First-principles data

At the r²SCAN level, LaZn11 (I41/amd) shows a shear modulus of 57.4 GPa, a Young's modulus (Y) of 143 GPa, a Poisson's ratio of 0.24, a mass per unit volume of 7.54 g/cm³, a K of 91.9 GPa and an AU of 0.03. In experiments on it, the density is 7.27 g/cm³ (BaCd11 type, X-ray density, X-ray powder diffraction).